Simulation summary

| Compound | Space group | Method | Result |
|---|---|---|---|
| YScSeS | Pm, no. 6 | MACE-MPA-0 (machine-learned potential) | volume of the unit cell 170.5 Å³; number of atoms in the cell 8 |
| CaMg<sub>3</sub>La<sub>2</sub>Pt<sub>4</sub> | C222, no. 21 | SCAN+rVV10 | volume of the unit cell 432.8 Å³; number of atoms in the cell 20 |
| W<sub>4</sub>MnSi<sub>2</sub> | C2/m, no. 12 | DFT (r2SCAN) | volume of the unit cell 200.9 Å³; number of formula units Z 2; volume per atom 14.35 Å³ |
| K2TlNpCl6 | P21/c | r²SCAN+U | volume of the unit cell (20 atoms) 656.4 Å³ |
| CaPd<sub>4</sub>AuSn<sub>2</sub> | R-3m, no. 166 | DFT (r2SCAN) | volume of the unit cell (hexagonal axes) 431.5 Å³; number of formula units Z 3 |
| BaSrPd | P2<sub>1</sub>3, no. 198 | r²SCAN+rVV10 | volume of the unit cell (Z = 4) 455.4 Å³; volume per atom 37.95 Å³ |
| VCo<sub>2</sub>Pb | Fm-3m, no. 225 | DFT-PBEsol | volume of the unit cell (Z = 4) 220.2 Å³; volume per atom 13.76 Å³ |
| BaCuAl | P2<sub>1</sub>3, no. 198 | DFT (r2SCAN) | volume of the unit cell (Z = 4) 319.6 Å³ |
| NaCuMgTe<sub>2</sub> | P3m1, no. 156 | r²SCAN+rVV10 | volume of the unit cell 133.8 Å³; number of formula units Z 1; volume per atom 26.76 Å³ |
| ordered Ta<sub>0.5</sub>Nb<sub>0.5</sub>N | P-6m2, no. 187 | rev-vdW-DF2 | volume of the unit cell (4 atoms) 43.20 Å³ |
| WMoVS<sub>6</sub> | Cm, no. 8 | r²SCAN+D3(BJ) | volume of the unit cell 314.4 Å³; number of atoms in the cell 18 |
| Cd4CuGaO6 | P2/m | PET-OMat-S (machine-learned potential) | volume of the unit cell 154.9 Å³; number of atoms in the cell 12 |